{"compound": "stillwellite-type barium borophosphate", "system": "mobile holes (h⁺)", "method": "HSE06 + SOC", "maximum power factor per unit relaxation time (PF/τ) at 300 K [×10¹⁰ W/(m K² s)]": 8.2, "maximum power factor per unit relaxation time (PF/τ) at 600 K [×10¹⁰ W/(m K² s)]": 12, "maximum power factor per unit relaxation time (PF/τ) at 900 K [×10¹⁰ W/(m K² s)]": 12}
{"compound": "ordered HgGeAs0.5P1.5", "space_group": "C2", "system": "electrons in the conduction band", "method": "r2SCAN + SOC", "remark": "The undoped crystal's own electrons and holes change the coefficient by 10 μV/K or more up to 10¹⁸ per cm³ at 600 K and up to 10¹⁸ at 900 K, and the second set's often at heavier doping and lower temperature too. Those values hang on the gap, and on giving electrons and holes the same relaxation time. r2SCAN usually makes a gap too narrow. HSE06 gives these bands a gap of 0.49 eV", "maximum PF/τ at 600 K with a Seebeck coefficient of at least 100 μV/K in magnitude [×10¹⁰ W/(m K² s)]": 1.5, "maximum PF/τ at 900 K with a Seebeck coefficient of at least 100 μV/K in magnitude [×10¹⁰ W/(m K² s)]": 3.4}
{"compound": "In2AlAs3", "space_group": "I-4m2", "system": "holes", "method": "r2SCAN + SOC", "remark": "The undoped crystal's own electrons and holes change the coefficient by 10 μV/K or more up to 10¹⁸ per cm³ at 900 K, and the second set's often at heavier doping and lower temperature too. Those values hang on the gap, and on giving electrons and holes the same relaxation time. r2SCAN usually makes a gap too narrow. HSE06 gives these bands a gap of 1.03 eV", "maximum PF/τ at 300 K with a Seebeck coefficient of at least 100 μV/K in magnitude [×10¹⁰ W/(m K² s)]": 6.4, "maximum PF/τ at 600 K with a Seebeck coefficient of at least 100 μV/K in magnitude [×10¹⁰ W/(m K² s)]": 26}
{"compound": "Sr2Bi2O5", "space_group": "P2_1/m", "system": "mobile holes (h⁺)", "method": "HSE06 + SOC", "maximum power factor per unit relaxation time (PF/τ) at 300 K [×10¹⁰ W/(m K² s)]": 12, "maximum power factor per unit relaxation time (PF/τ) at 600 K [×10¹⁰ W/(m K² s)]": 31, "maximum power factor per unit relaxation time (PF/τ) at 900 K [×10¹⁰ W/(m K² s)]": 46}